[r2SCAN] HfSi2/Si(001) Schottky junction, with Sc segregation: interface energy = 0.58 J/m²
[r2SCAN] Ti3Ga/GaN(000-1) Schottky junction: interface energy = -1.87 J/m²